crystal & symmetry & theory & result \\
\hline
AgCuIn$_{4}$ & P4/mmm, tetragonal & HSE12+SOC & conventional cell volume 135.6 Å³; number of formula units Z 1 \\
LaB3O6 & Cc & DFT-HSE06 & volume of the conventional unit cell (Z = 4) 347.2 Å³ \\
Lu$_{4}$Bi$_{2}$O$_{9}$ & C2/m, monoclinic & DFT-r2SCAN & unit cell volume (Z = 2) 417.3 Å³; volume per atom 13.91 Å³ \\
WMoAs2Br2 & P3m1 & PET-MAD-S 1.6+D3(BJ) (machine-learned potential) & unit cell volume 125.0 Å³; number of atoms in the cell 6 \\
ZrPd$_{2}$Ga & Fm$\bar{3}$m, cubic & MS2 & unit cell volume (Z = 4) 259.5 Å³ \\
VNiRuIr & Pmmm, orthorhombic & DFT-r2SCAN & volume of the conventional unit cell 50.92 Å³; number of formula units Z 1; volume per atom 12.73 Å³ \\
Ag$_{2}$Al & I4/mmm, tetragonal & vdW-DF3-opt2 & conventional cell volume (Z = 2) 98.74 Å³ \\
Ba$_{3}$ScTi$_{2}$O$_{8}$ & P$\bar{3}$m1, trigonal & r2SCAN+U & volume of the unit cell (14 atoms) 222.5 Å³ \\
NaLiBe$_{2}$Sb$_{2}$ & P$\bar{3}$m1, trigonal & DFT-HSE06 & cell volume (6 atoms) 119.4 Å³ \\
La$_{3}$Si$_{2}$ & P4/mbm, tetragonal & SevenNet-0 (machine-learned potential) & volume of the unit cell (Z = 2) 280.1 Å³ \\
RbLuPo$_{2}$ & R$\bar{3}$m, rhombohedral & DFT-HSE06 & conventional cell volume (hexagonal axes, Z = 3) 469.9 Å³ \\
Rb$_{4}$LiFe$_{2}$O$_{8}$ & Pmn2$_{1}$, orthorhombic & r2SCAN+U & unit cell volume 519.3 Å³; number of formula units Z 2 \\
rock-salt hafnium nitride & - & DFT-r2SCAN & volume of the unit cell 92.97 Å³; number of formula units Z 4; volume per atom 11.62 Å³ \\
SnGeTe$_{2}$ & Pm, monoclinic & DFT-PBEsol & unit-cell volume (4 atoms) 116.3 Å³ \\
Ag12InAu3 & Im-3m & DFT-r2SCAN & unit-cell volume (Z = 2) 562.9 Å³; volume per atom 17.59 Å³ \\
LaAg$_{3}$Al$_{2}$ & P6/mmm, hexagonal & vdW-DF-cx & unit cell volume (6 atoms) 120.6 Å³ \\